compound; space group; system; theory; peak p-type ZT at 600 K with the lattice thermal conductivity scaled from 300 K
CdIn6As4Se4; #216; temperature: 300; derived from AMSET without the carriers' screening of phonons (r²SCAN's bands fitted to HSE06's, with spin-orbit coupling), and from the phonons' Boltzmann equation (r²SCAN+rVV10); 0.27
AgZn2AlTe4 (silver zinc aluminum telluride); #121; -; derived from AMSET without the carriers' screening of phonons (r²SCAN's bands fitted to HSE06's, with spin-orbit coupling), and from the phonons' Boltzmann equation (r²SCAN); 0.338